DFT results

Calculations on a-Al₂O₃-ZrO₂-Nb₂O₅ (42.5 mol% ZrO₂ and 4.7 mol% Nb₂O₅, balance Al₂O₃) with r2SCAN+rVV10 (remark: a learned potential made the glass) yield a lattice vibrational entropy at 300 K of 1.80 k_B per atom and a zero-point energy of 83.1 meV per atom.
With DFT-r2SCAN, we obtain for ordered Hf₀.₇₅Ti₀.₂₅As (P3m1) an energy above hull (E_hull) of 1 meV per atom, an atomization energy per atom of 5.53 eV/atom, a density of states at the Fermi level of 0.34 per eV per atom, an unrenormalised electronic heat capacity coefficient of 1.62 mJ/(mol K²), a mass density of 9.56 g/cm3 and a SOC-corrected formation energy of -1.127 eV/atom.
Calculations on Li₂AgAl (F4̄3m) with DFT-r2SCAN yield an energy above hull (E_hull) of 0.0 meV per atom, an atomization energy per atom of 2.63 eV/atom, a density of states at the Fermi level of 0.31 per eV per atom, an unrenormalised electronic heat capacity coefficient of 2.92 mJ/(mol K²) and a mass density of 4.00 g/cm3.
Calculations on CoNiCu (P3m1) with PBEsol+DMFT yield a coefficient of the T-linear term in the electronic heat capacity of 48.81 mJ/(mol K²).
With DFT-r2SCAN, we obtain for HfTi2Pd9 (P4/mmm) an energy above hull (E_hull) of 12 meV per atom, an atomization energy per atom of 5.11 eV/atom, a density of states at the Fermi level of 0.28 per eV per atom, an unrenormalised electronic heat capacity coefficient of 7.9 mJ/(mol K²), a mass density of 11.29 g/cm3 and a SOC-corrected formation energy of -0.719 eV/atom.
Calculations on ZnMn₂Te₄ (Fd3̄m) with r2SCAN+rVV10 yield an energy above hull (E_hull) of 38 meV per atom, an atomization energy per atom of 3.11 eV/atom, a density of states at the Fermi level of 0.37 per eV per atom, an unrenormalised electronic heat capacity coefficient of 6.09 mJ/(mol K²), a mass density of 6.05 g/cm3 and a SOC-corrected formation energy of -0.449 eV/atom.
With r2SCAN+rVV10, harmonic, we obtain for Ca₄Sc₃N₅ (R3̄m) a high-to-low edge ratio of the lowest-lying vibrational band gap at the r2SCAN level (1 if no gap opens) of 1, a ZPVE (r²SCAN) of 58.2 meV per atom and a harmonic vibrational entropy at 298 K from r2SCAN of 239 J/(mol K).
With DFT-PBEsol, we obtain for CdCN₂ (R3̄m) an average linear thermal expansion coefficient at 300 K of 10.36 ×10⁻⁶ K⁻¹, a Gruneisen gamma at 300 K of 1.266, a heat capacity Cp at 300 K of 70.80 J/(mol K) and an entropy at 298.15 K of 84.68 J/(mol K).
With DFT-r2SCAN, we obtain for Au5GeSb4 (I4/mmm) an energy above hull (E_hull) of 69 meV per atom, an atomization energy per atom of 3.09 eV/atom, a density of states at the Fermi level of 0.46 per eV per atom, an unrenormalised electronic heat capacity coefficient of 10.8 mJ/(mol K²), a mass density of 11.39 g/cm3 and a SOC-corrected formation energy of 0.026 eV/atom.
With DFT-r2SCAN, we obtain for HfNbN (P3m1) an energy above hull (E_hull) of 78 meV per atom, an atomization energy per atom of 7.06 eV/atom, a density of states at the Fermi level of 0.22 per eV per atom, an unrenormalised electronic heat capacity coefficient of 1.53 mJ/(mol K²), a mass density of 10.92 g/cm3 and a SOC-corrected formation energy of -1.204 eV/atom.
Calculations on Sc₂PtPdGa₄(010) surface (Amm2) (film 8.4 angstroms in thickness) with PBEsol+DMFT yield a coefficient of the T-linear term in the electronic heat capacity of 8.720 mJ/(mol K²).
With r2SCAN+rVV10, we obtain for elpasolite Cs₂LiLuCl₆ a 50 K vibrational entropy of 68 J/(mol K), a 100 K vibrational entropy of 169 J/(mol K), a 200 K vibrational entropy of 313 J/(mol K), a 298 K vibrational entropy of 406 J/(mol K), a 600 K vibrational entropy of 576 J/(mol K) and a 1000 K vibrational entropy of 702 J/(mol K).